Calculated properties

compound; space group; theory; isochoric heat capacity (50 K) [J/(mol K)]; isochoric heat capacity (100 K) [J/(mol K)]; isochoric heat capacity (200 K) [J/(mol K)]; isochoric heat capacity (298 K) [J/(mol K)]; isochoric heat capacity (600 K) [J/(mol K)]; isochoric heat capacity (1000 K) [J/(mol K)]
double perovskite Dy2NiMnO6; -; r²SCAN+U; 27; 74; 151; 192; 232; 243
CuMnHfS4; Imma; r2SCAN; 42.7; 95.2; 144.2; 159.6; 170.8; 172.9
Sc4InN3; P63/mmc; r2SCAN; 20.0; 61.6; 128.0; 160.0; 188.0; 195.2
Cs2SrV4O12; P4/mmm; r2SCAN; 114; 207; 306; 359; 431; 456